Computed values

crystal & space group & system & method & result \\
\hline
P4/nmm ZrSiS(001) on R-3m NaInS2(10-14) & - & - & r2SCAN+rVV10 & shortest film–substrate distance 3.23 angstrom; interfacial dipole energy 0.05 eV \\
V$_4$AlB$_5$ (vanadium aluminum boride) & Amm2 & at 1.5 GPa & DFT (PBEsol) & density of electronic states g(E) within roughly 0.2 eV on either side of the Fermi level 0.466 states/eV per atom \\